1. C5H9N3O2 in P21/c: r2SCAN+rVV10 energy of formation -0.31 eV/atom
2. La2BiCuSe5 in Cmc21, No. 36: r2SCAN+rVV10 energy of formation -1.45 eV/atom
3. CaRh6SiAs3 in P-6m2, No. 187: r²SCAN energy of formation -0.82 eV/atom
4. Cs2Sn2O3 in I213, No. 199: r2SCAN+rVV10 energy of formation -1.63 eV/atom